compound  space group  functional  result
C2H14F2Fe2N2O10S2  No. 2  r2SCAN+U+rVV10  electric field gradient V_zz at S 1.40 ×10²¹ V/m²; electric field gradient asymmetry η at the sulfur nucleus 0.49; magnitude of e²qQ/h at the S site 2.35 MHz; highest NQR transition frequency for S 1.22 MHz; electric field gradient V_zz at F 6.82 ×10²¹ V/m²; electric field gradient asymmetry η at the fluorine nucleus 0.41
InMo6Te6  C2/m  r2SCAN+rVV10  electric field gradient V_zz at In -7.27 ×10²¹ V/m²; electric field gradient asymmetry η at the indium nucleus 0.07; magnitude of e²qQ/h at the In site 136 MHz; highest NQR transition frequency for In 22.6 MHz